Calculated properties

formula, space group, functional, result
RuNb2, "I4/mmm, #139", r2SCAN, density 9.598 g/cm³; mean distance to the nearest neighbour 2.761 Å; lattice constant a 3.202 Å; lattice constant c 9.680 Å; mean distance from the Nb site to its 14 nearest neighbours 2.968 Å
Sm2MoO6, C2/c, HSE06, density 6.72 g/cm³; energy above competing phases -53 meV/atom
MoPuB4, "Pbam, #55", r2SCAN, density 9.91 g/cm³
AlZrMn2, "Fm-3m, #225", r2SCAN, density 5.87 g/cm³; energy above competing phases 125 meV/atom; cohesive energy 4.14 eV/atom; states at Fermi level 0.76 per eV per atom
norbergite-type Al3BO6, -, r2SCAN, density 3.78 g/cm³; energy above competing phases 18 meV/atom; cohesive energy 6.52 eV/atom
Pt4Fe, "I4/m, #87", r2SCAN, density 18.71 g/cm³; energy above competing phases 66 meV/atom; cohesive energy 5.67 eV/atom; states at Fermi level 0.99 per eV per atom
Zn6Y2Ge3, "P-62m, #189", r2SCAN, density 6.68 g/cm³; cohesive energy 3.05 eV/atom; states at Fermi level 0.151 per eV per atom
Co3La2, "Cmce, #64", r2SCAN, density 7.56 g/cm³; energy above competing phases 37 meV/atom; cohesive energy 4.43 eV/atom; states at Fermi level 0.69 per eV per atom
lutetium(III) selenide (Lu2Se3), "P-3m1, #164", r2SCAN, density 6.948 g/cm³; mean distance to the nearest neighbour 2.748 Å; lattice constant a 4.037 Å; lattice constant c 9.935 Å; shortest distance from Lu to another atom 2.691 Å
BaLa3(BO3)4, R32, r2SCAN, density 4.35 g/cm³
ZnAgPdDy, "F-43m, #216", PBEsol, density 10.20 g/cm³; states at Fermi level 0.57 per eV per atom
Pt4RhPdTa6, "I4/mmm, #139", r2SCAN, density 17.93 g/cm³; mean distance to the nearest neighbour 2.806 Å; lattice constant a 3.969 Å; lattice constant c 24.41 Å; mean distance from Rh to its 12 nearest neighbours 2.810 Å; mean distance from Pd to its 12 nearest neighbours 2.810 Å
V2TaO6, "P4_1, #76", r2SCAN+U, density 6.57 g/cm³; energy above competing phases 6 meV/atom
TiZr2O6, "I4_1/amd, #141", r2SCAN, density 4.51 g/cm³; energy above competing phases 58 meV/atom; cohesive energy 7.22 eV/atom
Zn2LiBO4, "I-4, #82", r2SCAN, density 4.76 g/cm³; cohesive energy 4.81 eV/atom
Al2NiCo, "P4/mmm, #123", r2SCAN, density 6.189 g/cm³; mean distance to the nearest neighbour 2.458 Å; lattice constant a 2.822 Å; lattice constant c 5.782 Å; mean distance from the Al site to its 12 nearest neighbours 2.583 Å